| compound | space group | system | functional | remark | result |
|---|---|---|---|---|---|
| BaSr₃Mg₈ intermetallic | No. 160 | - | r2SCAN meta-GGA | - | ΔE_f -0.10 eV/atom |
| tetragonal CuInTe₂ (110) with a tetragonal AgGaTe₂ (110) overlayer | - | - | HSE06 hybrid DFT | not checked against measurements | hole barrier from AgGaTe₂ into CuInTe₂ -0.19 eV; electron barrier from CuInTe₂ into AgGaTe₂ 0.04 eV |
| TaV₂Si₆ (tantalum vanadium silicide) | No. 21 | - | r2SCAN meta-GGA | - | elastic modulus c11 376 GPa; elastic modulus c12 63.0 GPa; elastic modulus c13 91.1 GPa; elastic modulus c22 405 GPa; elastic modulus c23 77.7 GPa; elastic modulus c33 468 GPa |
| VAg₂PO₆ | No. 12 | - | r2SCAN meta-GGA | doubtful | directionally averaged hole effective mass (harmonic mean) 4.019 m_e |
| ScTaS4 | P2/m | - | r²SCAN+SOC | The undoped crystal's own electrons and holes change the coefficient by 10 μV/K or more up to 10¹⁸ per cm³ at 300 K, up to 10¹⁹ at 600 K and up to 10²⁰ at 900 K, and the second set's often at heavier doping and lower temperature too. Those values, of which some even have their sign reversed, hang on the gap, and on giving electrons and holes the same relaxation time. r2SCAN usually makes a gap too narrow. HSE06 gives these bands a gap of 0.70 eV | S (undoped, 300 K) -133 uV/K; S (undoped, 600 K) -79 uV/K; S (undoped, 900 K) -52 uV/K |
| CaSWO6 | P3 | - | SevenNet-0 (machine-learned potential) | - | mean atomic volume 14.4 Å³/atom |
| SnGaPdIrSr | No. 129 | - | r2SCAN meta-GGA | - | V_zz at the Sr nucleus 0.06 ×10²¹ V/m²; Sr-site field-gradient asymmetry parameter 0.00; V_zz at the Pd nucleus -3.02 ×10²¹ V/m²; Pd-site field-gradient asymmetry parameter 0.00 |
| MnPtSe₄ (manganese platinum selenide) | No. 10 | - | r²SCAN+rVV10 | - | elastic modulus c46 8.7 GPa |
| CsAsSe2 | Pbca | F on Se's site, site 8c at 0.14 0.03 0.42, in the growth that favours it most | r²SCAN+rVV10 with HSE06 band edges | - | E_f(q = +1, E_F = E_VBM) 0.41 eV; E_f(q = 0, E_F = E_VBM) 1.02 eV; E_f(q = -1, E_F = E_VBM) 2.23 eV |
| SrMg2TeO6 | R-3 | - | GGA-PBEsol | - | mean atomic volume 12.7 Å³/atom |
| Mn2CoSn3 | Cmmm | Ge substituting for Sn (site 2 of 2), 1 in 18 | GGA-PBEsol | - | near-Fermi-level density of states (DOS, window half-width ≈ 0.4 eV) 0.749 states/eV per atom; spin polarization P close to the Fermi level -43.04 %; net spin magnetic moment per cell 28.89 μB; largest single-site spin moment (m_max) 2.215 μB |
| TaNi6Al | P63/mmc | - | r2SCAN meta-GGA | - | DOS(E_F) 0.15 per eV per atom |
| HfSnS₂Se₂ | No. 156 | - | rVV10 | - | ΔE_f -0.93 eV/atom |
| La₂Cl₅At | No. 6 | V_Cl (q = 0) center (site 5 of 5), supercell size: 32 atoms, reference: pure elements | DFT-LDA | doubtful: it includes the strain energy of another functional's geometry | energy of formation 4.34 eV |
| PtCu3Ag2 | P-3m1 | on the lattice of NiCu3Ag2 | GGA-PBEsol | without LO-TO splitting | highest-frequency Γ mode without LO–TO splitting 263 cm^-1 |
| NiPd₄AlP (nickel palladium aluminum phosphide) | No. 123 | - | r2SCAN meta-GGA | - | DOS(E_F) 0.14 per eV per atom |
| clinopyroxene ZnSiO₃ | No. 15 | T/K = 600 | r2SCAN meta-GGA | - | a-axis lattice thermal conductivity of a single 100 nm grain 1.4 W/m-K; grain-interior phonon thermal conductivity parallel to b at 100 nm grain size 1.2 W/m-K; lattice thermal conductivity along the c axis within a single 100 nm grain 3.2 W/m-K |
| ScZn₂Si (scandium zinc silicide) | No. 123 | - | PET-OMat-S (machine-learned potential) | - | ΔE_f -0.39 eV/atom |
| UB2C | R-3m | - | r2SCAN meta-GGA | - | real part of the dielectric constant at a wavelength of 633 nm 2.5; imaginary relative permittivity (2nk) at 633 nm 16 |
| CsMgAuS2 | Cmme | - | r2SCAN meta-GGA | - | lowest zone-centre optic mode frequency (negative when imaginary) 29.31 cm^-1; average high-frequency dielectric constant 4.348; mean long-wavelength refractive index 2.085 |
| EuLu2Se4 | Pnma | - | r²SCAN+rVV10 | - | NN Lu–Se separation 2.74 Å; NN Eu–Se separation 3.12 Å |
| LaAgO₂ (lanthanum silver oxide) | No. 166 | electrons in the conduction band | r²SCAN+SOC | - | maximum PF/τ at 300 K with a Seebeck coefficient of at least 100 μV/K in magnitude 10 ×10¹⁰ W/(m K² s) |
| Hf0.75Sn0.25O2 | P21/c | random alloy | r2SCAN meta-GGA | - | ΔE_f -3.28 eV/atom |
| MnCo₂InC (manganese cobalt indium carbide) | No. 123 | - | r2SCAN meta-GGA | - | ΔE_f 0.05 eV/atom |